Calculated properties

| Formula | Symmetry | System | Method | Phonon-limited resistivity at 77 K by Ziman's formula in r2SCAN, with any correction for spin-orbit coupling [μΩ cm] |
|---|---|---|---|---|
| Al3PtSc3Ge2 | P-62m | - | the Boltzmann equation for a metal (r2SCAN, scaled by Ziman's formula, with PBEsol's spin-orbit correction) | 8.06 |
| ζ-Ta4C3 | - | - | the Boltzmann equation for a metal (r2SCAN, scaled by Ziman's formula, with PBEsol's spin-orbit correction) | 3.10 |
| Ta4CN3 | P-6m2 | spin-orbit: if heavy | the Boltzmann equation for a metal (r2SCAN, scaled by Ziman's formula, with PBEsol's spin-orbit correction) | 2.27 |
| HfN | P63/mmc | spin-orbit: if heavy | the Boltzmann equation for a metal (r2SCAN, scaled by Ziman's formula, with PBEsol's spin-orbit correction) | 3.60 |
| PdHfLi | P4/nmm | - | the Boltzmann equation for a metal (r2SCAN, scaled by Ziman's formula, with PBEsol's spin-orbit correction) | 3.40 |
| Th3C2Br | P63/mmc | - | the Boltzmann equation for a metal (r2SCAN, scaled by Ziman's formula, with PBEsol's spin-orbit correction) | 22.09 |
| Au2Pd2Lu | Cmmm | spin-orbit: if heavy | the Boltzmann equation for a metal (r2SCAN, scaled by Ziman's formula, with PBEsol's spin-orbit correction) | 1.99 |